Calculated properties

DFT (r2SCAN) gives CuIn4Ni (space group I4/mcm, no. 140) an energy above hull of 63 meV/atom, a cohesive energy of 3.10 eV/atom, a states at Fermi level of 0.36 per eV per atom, an unenhanced Sommerfeld coefficient of 5.10 mJ/(mol K²) and a density of 8.33 g/cm³.
DFT (r2SCAN) predicts that CsHfMnS3 (space group Cmcm, no. 63) has an energy above hull of 42 meV/atom, a cohesive energy of 4.72 eV/atom, a states at Fermi level of 0.21 per eV per atom, an unenhanced Sommerfeld coefficient of 2.94 mJ/(mol K²), a density of 5.19 g/cm³ and a formation energy with spin-orbit coupling of -1.530 eV/atom.
DFT (r2SCAN) gives Al3CuPd2Zn3 (space group P-62m, no. 189) an energy above hull of 89 meV/atom, a cohesive energy of 3.43 eV/atom, a states at Fermi level of 0.25 per eV per atom, an unenhanced Sommerfeld coefficient of 5.22 mJ/(mol K²) and a density of 7.21 g/cm³.
DFT (r2SCAN) gives Hf3N4Zr (space group P6_3/mmc, no. 194) an energy above hull of 30 meV/atom, a cohesive energy of 7.41 eV/atom, a states at Fermi level of 0.21 per eV per atom, an unenhanced Sommerfeld coefficient of 3.92 mJ/(mol K²), a density of 12.08 g/cm³ and a formation energy with spin-orbit coupling of -1.910 eV/atom.
DFT (r2SCAN) predicts that RhPtAu2 (space group P4mm) has an energy above hull of 64 meV/atom, a cohesive energy of 4.44 eV/atom, a states at Fermi level of 0.62 per eV per atom, an unenhanced Sommerfeld coefficient of 5.80 mJ/(mol K²), a density of 17.86 g/cm³ and a formation energy with spin-orbit coupling of 0.043 eV/atom.
DFT (r2SCAN) predicts that HfNi2Ti (space group R-3m, no. 166) has an energy above hull of 62 meV/atom, a cohesive energy of 5.48 eV/atom, a states at Fermi level of 0.52 per eV per atom, an unenhanced Sommerfeld coefficient of 4.92 mJ/(mol K²), a density of 9.52 g/cm³ and a formation energy with spin-orbit coupling of -0.392 eV/atom.
DFT (r2SCAN) predicts that Ge3La2Ni4Zn (space group P-4m2, no. 115) has an energy above hull of 0.0 meV/atom, a cohesive energy of 4.59 eV/atom, a states at Fermi level of 0.60 per eV per atom, an unenhanced Sommerfeld coefficient of 14.0 mJ/(mol K²) and a density of 7.76 g/cm³.
DFT (r2SCAN) gives GaPd2Sc (space group P6_3/mmc, no. 194) an energy above hull of 18 meV/atom, a cohesive energy of 4.63 eV/atom, a states at Fermi level of 0.64 per eV per atom, an unenhanced Sommerfeld coefficient of 6.04 mJ/(mol K²) and a density of 8.02 g/cm³.
DFT (r2SCAN) gives PTeZr2 (space group P6_3/mmc, no. 194) an energy above hull of 0.0 meV/atom, a cohesive energy of 5.63 eV/atom, a states at Fermi level of 0.38 per eV per atom, an unenhanced Sommerfeld coefficient of 3.60 mJ/(mol K²), a density of 6.55 g/cm³ and a formation energy with spin-orbit coupling of -1.370 eV/atom.
DFT (r2SCAN) predicts that O15V8 (space group P-1, no. 2) has an energy above hull of 1 meV/atom, a cohesive energy of 6.13 eV/atom, a states at Fermi level of 0.27 per eV per atom, an unenhanced Sommerfeld coefficient of 14.7 mJ/(mol K²) and a density of 4.71 g/cm³.
DFT (r2SCAN) predicts that BiCuMg14 (space group P-6m2, no. 187) has an energy above hull of 79 meV/atom, a cohesive energy of 1.87 eV/atom, a states at Fermi level of 0.39 per eV per atom, an unenhanced Sommerfeld coefficient of 14.9 mJ/(mol K²), a density of 2.90 g/cm³ and a formation energy with spin-orbit coupling of 0.016 eV/atom.
DFT (r2SCAN) gives MnCuSb2 (space group Amm2) an energy above hull of 150 meV/atom, a cohesive energy of 3.02 eV/atom, a states at Fermi level of 0.45 per eV per atom, an unenhanced Sommerfeld coefficient of 4.28 mJ/(mol K²), a density of 7.72 g/cm³ and a formation energy with spin-orbit coupling of 0.035 eV/atom.
DFT (r2SCAN) gives AgSc2Zn6 (space group P6/mmm, no. 191) an energy above hull of 64 meV/atom, a cohesive energy of 2.45 eV/atom, a states at Fermi level of 0.50 per eV per atom, an unenhanced Sommerfeld coefficient of 10.53 mJ/(mol K²) and a density of 6.59 g/cm³.
DFT (r2SCAN) gives BiMg4Rh (space group C2/c, no. 15) an energy above hull of 66 meV/atom, a cohesive energy of 2.72 eV/atom, a states at Fermi level of 0.30 per eV per atom, an unenhanced Sommerfeld coefficient of 4.20 mJ/(mol K²), a density of 4.62 g/cm³ and a formation energy with spin-orbit coupling of -0.281 eV/atom.
DFT (r2SCAN) predicts that La2Cu2Au (space group C2/m) has an energy above hull of 64 meV/atom, a cohesive energy of 4.23 eV/atom, a states at Fermi level of 0.75 per eV per atom, an unenhanced Sommerfeld coefficient of 8.80 mJ/(mol K²), a density of 8.40 g/cm³ and a formation energy with spin-orbit coupling of -0.428 eV/atom.
DFT (r2SCAN) gives Ta3Zn4 (space group I4/mmm, no. 139) an energy above hull of 119 meV/atom, a cohesive energy of 4.29 eV/atom, a states at Fermi level of 0.39 per eV per atom, an unenhanced Sommerfeld coefficient of 6.37 mJ/(mol K²), a density of 12.28 g/cm³ and a formation energy with spin-orbit coupling of -0.036 eV/atom.
DFT (r2SCAN) gives Mg3Pd3Sn (space group Cmmm) an energy above hull of 49 meV/atom, a cohesive energy of 3.55 eV/atom, a states at Fermi level of 0.36 per eV per atom, an unenhanced Sommerfeld coefficient of 5.88 mJ/(mol K²), a density of 6.68 g/cm³ and a formation energy with spin-orbit coupling of -0.593 eV/atom.
DFT (r2SCAN) gives FeGaTa4 (space group P4/mcc, no. 124) an energy above hull of 25 meV/atom, a cohesive energy of 6.72 eV/atom, a states at Fermi level of 0.63 per eV per atom, an unenhanced Sommerfeld coefficient of 8.82 mJ/(mol K²), a density of 14.35 g/cm³ and a formation energy with spin-orbit coupling of -0.172 eV/atom.
DFT (r2SCAN) predicts that Cu3S2Te (space group C2/m, no. 12) has an energy above hull of 70 meV/atom, a cohesive energy of 3.47 eV/atom, a states at Fermi level of 0.53 per eV per atom, an unenhanced Sommerfeld coefficient of 7.50 mJ/(mol K²), a density of 5.53 g/cm³ and a formation energy with spin-orbit coupling of -0.155 eV/atom.
DFT (r2SCAN) predicts that Pd6ScZr (space group P4/mmm, no. 123) has an energy above hull of 0.0 meV/atom, a cohesive energy of 5.17 eV/atom, a states at Fermi level of 0.21 per eV per atom, an unenhanced Sommerfeld coefficient of 4.00 mJ/(mol K²) and a density of 10.17 g/cm³.
DFT (r2SCAN) gives Hf3Ni4Si4 (space group Immm, no. 71) an energy above hull of 0.0 meV/atom, a cohesive energy of 6.00 eV/atom, a states at Fermi level of 0.22 per eV per atom, an unenhanced Sommerfeld coefficient of 5.6 mJ/(mol K²), a density of 9.63 g/cm³ and a formation energy with spin-orbit coupling of -0.872 eV/atom.
DFT (r2SCAN) predicts that CuMnPd3 (space group C2/c, no. 15) has an energy above hull of 31 meV/atom, a cohesive energy of 4.18 eV/atom, a states at Fermi level of 0.35 per eV per atom, an unenhanced Sommerfeld coefficient of 4.10 mJ/(mol K²) and a density of 10.19 g/cm³.
DFT (r2SCAN) predicts that MgZrCoIr (space group F-43m) has an energy above hull of 21 meV/atom, a cohesive energy of 5.32 eV/atom, a states at Fermi level of 0.39 per eV per atom, an unenhanced Sommerfeld coefficient of 3.72 mJ/(mol K²), a density of 9.65 g/cm³ and a formation energy with spin-orbit coupling of -0.500 eV/atom.
r²SCAN+rVV10 gives NiSeTe (space group Cm, no. 8) an energy above hull of 32 meV/atom, a cohesive energy of 3.64 eV/atom, a states at Fermi level of 0.42 per eV per atom, an unenhanced Sommerfeld coefficient of 2.97 mJ/(mol K²), a density of 6.98 g/cm³ and a formation energy with spin-orbit coupling of -0.263 eV/atom. In experiments on NiSeTe (kitkaite, hexagonal, P-3m1), the density is 7.19 g/cm³.